Task: estimate the DFT (r2SCAN) result for TiZr2Mo (Fm-3m).
Answer: density of states within about 0.2 eV of the Fermi level 1.829 states/eV per atom and mean Fermi velocity 3.462 10⁵ m/s

Q: What does PET-OMat-S (machine-learned potential) give for HfNi3Si4 (Pm)?
A: The volume is 13.9 Å³/atom.

Task: estimate the r2SCAN+rVV10 result for C₂₈H₂₈CdCl₂N₈ (P1̄).
Answer: hole mass (at 17° from [110]) 18 m_e and hole mass (at 8° from c) 32 m_e

Task: estimate the r2SCAN+U result for Ag₂MnO₂(PO₄) (C2/m).
Answer: plasma frequency 0.63 eV, rms Fermi velocity 1.02 ×10⁵ m/s, resistivity times mean free path 144 ×10⁻¹⁶ Ω m², lowest plasma frequency 0.27 eV, highest plasma frequency 0.83 eV and resistivity times mean free path along best axis 92.0 ×10⁻¹⁶ Ω m²

Task: estimate the DFT (r2SCAN) result for a configurationally random alloy of ScₓIn₁₋ₓNbO₄ (x = 0.5) (P2/c).
Answer: formation energy -2.93 eV/atom

Q: What does r2SCAN+rVV10 give for Cu₄Pt₅IrTe₁₁I₄ (C2/m)?
A: The volume is 26.5 Å³/atom.

Task: estimate the DFT (r2SCAN) result for SrHgZnF₆ (P3̄1c).
Answer: electron mass (in the ab plane) 0.64 m_e and electron mass (along c) 0.79 m_e

Q: What does DFT (r2SCAN) give for NaAlF₅ (C2/c)?
A: The distance to the next valence band of its spin is 0.00 eV and the distance to the valence top of the other spin is 0.21 eV.